CsGaSnTe4 (P4/n) by r2SCAN+rVV10 → formation energy -0.6 eV/atom
KCuO2 (Cmcm), at 300 K by r²SCAN → median heat-carrier speed in the most thermally conductive direction 3.9 km s⁻¹, median heat-carrier lifetime in the most thermally conductive direction 1.5 ps
As2Mg (I4122, tetragonal), (110) surface plane by r²SCAN → surface formation energy 0.6 J/m2
C2OZr3 (C2/m, monoclinic) by r²SCAN → elastic tensor component C46 14.0 GPa
Ba2SSeSnTe2 (Immm, orthorhombic) by GGA-PBEsol → formation energy -1.2 eV/atom
AgSb (P-1) by r²SCAN → λ at the reflectance dip 630 nm, R_min at the reflectivity dip 56 %
C2NbTaTi2 (P3m1, trigonal), fixed TaNbMo2C2 cell by r²SCAN → DOS near EF (about ±0.2 eV) 0.888 states/eV per atom, direction-averaged Drude plasma frequency 4.346 eV, intraband plasma energy for polarisation parallel to the basal plane 4.303 eV, c-axis Drude plasma frequency 4.430 eV, ρ0λ averaged over transport directions 8.547 10⁻¹⁶ Ω m², basal-plane resistivity scaling figure of merit (ρ0λ) 8.696 10⁻¹⁶ Ω m²
In5Ir2Sr (Immm, orthorhombic) by r²SCAN → shear modulus 28 GPa, Young's modulus 74 GPa
Co2WAl (P4/mmm) by r²SCAN → shear modulus 129 GPa, Young's modulus 314 GPa, negative ratio of transverse to axial strain 0.21, mass per unit volume 11 g/cm^3, bulk modulus 180 GPa, universal anisotropy index A^U 0.75
Sr2Ag2SbP (P-6m2), at 300 K by r2SCAN+rVV10 → κL ∥ a (within one 100 nm grain) 1.4 W/(m K), κL along b in a single 100 nm grain 1.4 W/(m K), c-axis lattice thermal conductivity of a single 100 nm grain 0.77 W/(m K)
Ag2SeSnTe2 (Cmc21, orthorhombic) by HSE → calculated Eg^dir 0.53 eV, calculated fundamental gap including spin–orbit effects 0.36 eV
INiO6Rb (P312, trigonal) by r²SCAN → electron effective mass for density of states calculations 7.5 m0, effective conduction band density of states (300 K) 5.1e+20 per cm³, energy separation to the next conduction band 0.31 eV, effective mass of holes 7.1 m0, density of states effective mass of holes 10 m0, NV (300 K) 8.1e+20 per cm³
Ag3Ga4MgSr2 (P-4m2, tetragonal) by r²SCAN → calculated band-gap energy 0.0 eV
F6MoNaRb (P-31c, trigonal) by r2SCAN+U → electron occupation of the 4p subshell per rubidium atom 6.0, barycentre of the filled part of the Rb 4p band referenced to the valence band edge Ev -8.96 eV, electron occupation of the 4d subshell per molybdenum atom 3.4, barycentre of the filled part of the Mo 4d band referenced to the valence band edge Ev -3.84 eV, electron occupation of the 2p subshell per fluorine atom 5.6, barycentre of the filled part of the F 2p band referenced to the valence band edge Ev -4.08 eV
As2Be2SiTe (I-4m2, tetragonal), (101) surface plane by r2SCAN+rVV10 (remark: may be polar) → surface formation energy 1.0 J/m2
AgO6WZn2 (P21/c, monoclinic) by r2SCAN shifted to the HSE06 gap → principal refractive index at 589 nm (20° from a) 1.85, refractive index n along [010] at λ = 589 nm 2.72, refractive index at 49° from [001] at a wavelength of 589 nm 2.82
NaGd2CuS4 (Cmcm) by r²SCAN → calculated Eg^dir 1.24 eV
Ga2PdY (Cmcm, orthorhombic), (001) surface plane, terminated by Ga over YPd by r²SCAN → Ga surface-atom displacement along the outward normal, referenced to the slab center -0.26 Å
PdRuSi (F-43m, cubic) by SOGGA → lowest zone-center optical phonon frequency (negative if imaginary) 226.5 cm^-1
AgSSe (P2/m, monoclinic) by r²SCAN → avg. Bader charge (Ag) 0.47 e, avg. Bader charge (Se) -0.18 e, avg. Bader charge (S) -0.29 e
CaSr5Zn6 (Cmmm, orthorhombic) by r²SCAN → unscreened free-carrier plasma energy ħω_p 4.48 eV, lowest of the three principal unscreened plasma energies 4.27 eV, lowest plasmon energy ħω_pl 9.47 eV, −ε′/ε″ (633 nm) 0.54, αs (opaque sample) 31 %, luminous transmittance of a 10 nm thick film 38 %
CuZn(110) in contact with HfO2(101) (tetragonal zirconia type) by r2SCAN+rVV10 (remark: this method failed a lab check: a work of adhesion's change between two substrates) → interfacial work of separation 0.730 J/m2, interfacial work of adhesion (bounded above by 2γ of the metal) 0.730 J/m2, contact angle 123 degrees
Al2Ni4Sc3 (C2/m, monoclinic) by r²SCAN → N(EF) 0.61 per eV per atom
CrCu4Sn (F-43m) by r²SCAN → electron occupation of the 3d subshell per chromium atom 5.0, centre of gravity of the occupied Cr 3d states with respect to the Fermi energy -1.81 eV, electron occupation of the 3d subshell per copper atom 9.8, centre of gravity of the occupied Cu 3d states with respect to the Fermi energy -3.17 eV, electron occupation of the 5s subshell per tin atom 1.5, centre of gravity of the occupied Sn 5s states with respect to the Fermi energy -8.08 eV